Calculated properties

[r²SCAN with HSE06 band edges] IrSiS [P21/c], F on S's site, in the growth that favours it most (remark: further charges may be stable): formation energy with Fermi level at valence band top (charge +1) = 1.39 eV, formation energy with Fermi level at valence band top (charge 0) = 2.77 eV, formation energy with Fermi level at valence band top (charge -1) = 4.38 eV
[r²SCAN with HSE06 band edges] Cu2CdSnSe3S [Cm], N(S) defect, in the growth that favours it most: formation energy with Fermi level at valence band top (charge 0) = 3.23 eV, formation energy with Fermi level at valence band top (charge -1) = 3.27 eV
[r²SCAN with HSE06 band edges] perovskite potassium trifluoromagnesate, Al(Mg) defect, in the growth that favours it most (remark: further charges may be stable): formation energy with Fermi level at valence band top (charge +1) = -6.30 eV, formation energy with Fermi level at valence band top (charge -1) = 12.65 eV
[r²SCAN with HSE06 band edges] LiB13C2 [Imma], P(C) defect, in the growth that favours it most: formation energy with Fermi level at valence band top (charge +1) = 2.35 eV, formation energy with Fermi level at valence band top (charge 0) = 3.81 eV, formation energy with Fermi level at valence band top (charge -1) = 5.50 eV
[r²SCAN with HSE06 band edges] barium magnesium tetrafluoride [Cmc21], Li(Mg) defect, in the growth that favours it most: formation energy with Fermi level at valence band top (charge +1) = 1.61 eV, formation energy with Fermi level at valence band top (charge 0) = 1.85 eV, formation energy with Fermi level at valence band top (charge -1) = 3.35 eV
[r²SCAN with HSE06 band edges] ordered ZnGeAs0.5P1.5 [C2], Va(Ge) defect, in the growth that favours it most: formation energy with Fermi level at valence band top (charge +2) = 1.62 eV, formation energy with Fermi level at valence band top (charge 0) = 1.64 eV, formation energy with Fermi level at valence band top (charge -1) = 3.26 eV, formation energy with Fermi level at valence band top (charge -2) = 4.61 eV, formation energy with Fermi level at valence band top (charge -3) = 6.27 eV
[r²SCAN with HSE06 band edges] LaSiBO5 [P31], Ge(B) defect, in the growth that favours it most: formation energy with Fermi level at valence band top (charge 0) = 2.26 eV, formation energy with Fermi level at valence band top (charge -1) = 5.65 eV
[r²SCAN with HSE06 band edges] B-Ta2O5 [C2/c], N on O's site, site 8f at 0.11 0.45 0.97, in the growth that favours it most: formation energy with Fermi level at valence band top (charge +3) = -3.11 eV, formation energy with Fermi level at valence band top (charge +2) = -1.45 eV, formation energy with Fermi level at valence band top (charge 0) = 2.70 eV, formation energy with Fermi level at valence band top (charge -1) = 4.65 eV
[r²SCAN with HSE06 band edges] sodium lutetium sulfide [R-3m], F(S) defect, in the growth that favours it most (remark: further charges may be stable): formation energy with Fermi level at valence band top (charge +1) = -2.15 eV, formation energy with Fermi level at valence band top (charge 0) = 1.08 eV
[r²SCAN with HSE06 band edges] Hg2P3Cl [C2/c], Se(Cl) defect, in the growth that favours it most: formation energy with Fermi level at valence band top (charge +2) = 1.38 eV, formation energy with Fermi level at valence band top (charge +1) = 1.15 eV, formation energy with Fermi level at valence band top (charge 0) = 1.17 eV, formation energy with Fermi level at valence band top (charge -1) = 1.48 eV
[r²SCAN with HSE06 band edges] Na14Cd2O9 [P-3], Va(Na) defect, site 2c at 0 0 0.25, in the growth that favours it most (remark: further charges may be stable): formation energy with Fermi level at valence band top (charge 0) = 0.84 eV, formation energy with Fermi level at valence band top (charge -1) = 2.22 eV
[r²SCAN+rVV10 with HSE06 band edges] ordered CdSe0.25S0.75 [Pmn21], S(Cd) defect, site 2a at 0 0.82 0.48, in the growth that favours it most: formation energy with Fermi level at valence band top (charge +2) = 1.43 eV, formation energy with Fermi level at valence band top (charge +1) = 1.66 eV, formation energy with Fermi level at valence band top (charge 0) = 2.21 eV, formation energy with Fermi level at valence band top (charge -1) = 3.78 eV, formation energy with Fermi level at valence band top (charge -2) = 5.56 eV
[r²SCAN with HSE06 band edges] CaZnO2 [Pna21], Al(Zn) defect, in the growth that favours it most: formation energy with Fermi level at valence band top (charge +1) = -2.90 eV, formation energy with Fermi level at valence band top (charge 0) = 0.87 eV
[r²SCAN+rVV10 with HSE06 band edges] 3R-molybdenum sulfoselenide [R3m], S(Mo) defect, in the growth that favours it most: formation energy with Fermi level at valence band top (charge +1) = 3.90 eV, formation energy with Fermi level at valence band top (charge 0) = 3.73 eV, formation energy with Fermi level at valence band top (charge -1) = 4.36 eV, formation energy with Fermi level at valence band top (charge -2) = 5.51 eV, formation energy with Fermi level at valence band top (charge -3) = 7.21 eV
[r²SCAN+rVV10 with HSE06 band edges] KCu2NbSe4 [Ama2], W(Nb) defect, in the growth that favours it most: formation energy with Fermi level at valence band top (charge +1) = -0.51 eV, formation energy with Fermi level at valence band top (charge 0) = 0.85 eV, formation energy with Fermi level at valence band top (charge -1) = 2.94 eV
[r²SCAN with HSE06 band edges] ordered MgSe0.2S0.8 [I4/mmm], Mg(i) defect, in the growth that favours it most (remark: further charges may be stable): formation energy with Fermi level at valence band top (charge +2) = -1.85 eV
[r²SCAN+rVV10 with HSE06 band edges] Rb3Ac2BiS6 [C2/m], N(S) defect, site 8j at 0.23 0.34 0.71, in the growth that favours it most: formation energy with Fermi level at valence band top (charge +3) = 1.56 eV, formation energy with Fermi level at valence band top (charge +2) = 2.13 eV, formation energy with Fermi level at valence band top (charge 0) = 3.83 eV, formation energy with Fermi level at valence band top (charge -1) = 4.76 eV
[r²SCAN with HSE06 band edges] dolomite calcium magnesium dicarbonate, Li(Mg) defect, in the growth that favours it most (remark: further charges may be stable): formation energy with Fermi level at valence band top (charge 0) = 1.21 eV, formation energy with Fermi level at valence band top (charge -1) = 3.09 eV
[r²SCAN with HSE06 band edges] scheelite-type strontium molybdate(VI) [I41/a], H(i) defect, in the growth that favours it most: formation energy with Fermi level at valence band top (charge +1) = -1.92 eV, formation energy with Fermi level at valence band top (charge 0) = 1.99 eV, formation energy with Fermi level at valence band top (charge -1) = 6.59 eV
[r²SCAN with HSE06 band edges] RhGeTe [Pbca], Sb on Te's site, in the growth that favours it most: formation energy with Fermi level at valence band top (charge 0) = 0.69 eV, formation energy with Fermi level at valence band top (charge -1) = 0.77 eV
[r²SCAN with HSE06 band edges] Cu3NbSe2S2 [Cmm2], W(Nb) defect, in the growth that favours it most (remark: further charges may be stable): formation energy with Fermi level at valence band top (charge +1) = -0.69 eV, formation energy with Fermi level at valence band top (charge -1) = 3.13 eV
[r²SCAN with HSE06 band edges] K2Na4Be2O5 [P42/mnm], Mg on Na's site, site 4e at 0 0 0.23, in the growth that favours it most (remark: further charges may be stable): formation energy with Fermi level at valence band top (charge +1) = -2.16 eV, formation energy with Fermi level at valence band top (charge 0) = 1.85 eV
[r²SCAN with HSE06 band edges] Na5Pr4Si4O16F [I-4], Va(Si) defect, in the growth that favours it most: formation energy with Fermi level at valence band top (charge +4) = 0.17 eV, formation energy with Fermi level at valence band top (charge +3) = -0.26 eV, formation energy with Fermi level at valence band top (charge +2) = 0.55 eV, formation energy with Fermi level at valence band top (charge +1) = 2.13 eV, formation energy with Fermi level at valence band top (charge 0) = 4.17 eV, formation energy with Fermi level at valence band top (charge -1) = 6.77 eV
[r²SCAN with HSE06 band edges] AgIn5S8 [F-43m], S(In) defect, site 16e at 0.63 0.63 0.63, in the growth that favours it most (remark: further charges may be stable): formation energy with Fermi level at valence band top (charge +1) = 0.74 eV, formation energy with Fermi level at valence band top (charge 0) = 1.68 eV
[r²SCAN with HSE06 band edges] IrSbTe [P213], Va(Ir) defect, in the growth that favours it most: formation energy with Fermi level at valence band top (charge 0) = 2.35 eV, formation energy with Fermi level at valence band top (charge -1) = 3.08 eV, formation energy with Fermi level at valence band top (charge -2) = 3.92 eV
[r²SCAN+rVV10 with HSE06 band edges] BiSe2 [C2/m], P on Se's site, site 4i at 0.39 0 0.93, in the growth that favours it most: formation energy with Fermi level at valence band top (charge +3) = 0.48 eV, formation energy with Fermi level at valence band top (charge +2) = 1.42 eV, formation energy with Fermi level at valence band top (charge +1) = 1.59 eV, formation energy with Fermi level at valence band top (charge -1) = 2.00 eV
[r²SCAN with HSE06 band edges] barium tetragermanate-type BaSi4O9 [P321], Tb(Ba) defect, in the growth that favours it most: formation energy with Fermi level at valence band top (charge +1) = -1.48 eV, formation energy with Fermi level at valence band top (charge 0) = 3.20 eV, formation energy with Fermi level at valence band top (charge -1) = 9.78 eV
[r²SCAN with HSE06 band edges] Rb3AuGe4 [Pmmn], P(Ge) defect, site 4f at 0.55 0.25 0.56, in the growth that favours it most (remark: further charges may be stable): formation energy with Fermi level at valence band top (charge +1) = -0.23 eV
[r²SCAN with HSE06 band edges] K2LiAlP2 [Ibam], C(P) defect, in the growth that favours it most: formation energy with Fermi level at valence band top (charge +1) = 2.07 eV, formation energy with Fermi level at valence band top (charge 0) = 2.31 eV, formation energy with Fermi level at valence band top (charge -1) = 3.42 eV
[r²SCAN with HSE06 band edges] CaAgSb [Pnma], Li(Ca) defect, in the growth that favours it most (remark: Its formation energy is below zero at every Fermi level, so either the crystal takes up this defect in bulk, or a competing phase that would limit it isn't listed): formation energy with Fermi level at valence band top (charge 0) = -0.17 eV, formation energy with Fermi level at valence band top (charge -1) = -0.16 eV
[r²SCAN+rVV10 with HSE06 band edges] SbAsSe3 [Pnma], Va(As) defect, in the growth that favours it most: formation energy with Fermi level at valence band top (charge +1) = 0.56 eV, formation energy with Fermi level at valence band top (charge 0) = 1.35 eV, formation energy with Fermi level at valence band top (charge -1) = 1.53 eV, formation energy with Fermi level at valence band top (charge -2) = 2.08 eV, formation energy with Fermi level at valence band top (charge -3) = 2.15 eV
[r²SCAN+rVV10 with HSE06 band edges] ordered In0.5Ga0.5As [I-42d], Va(As) defect, in the growth that favours it most (remark: further charges may be stable): formation energy with Fermi level at valence band top (charge +3) = 2.06 eV, formation energy with Fermi level at valence band top (charge +1) = 1.47 eV, formation energy with Fermi level at valence band top (charge -1) = 3.12 eV, formation energy with Fermi level at valence band top (charge -2) = 4.32 eV, formation energy with Fermi level at valence band top (charge -3) = 5.75 eV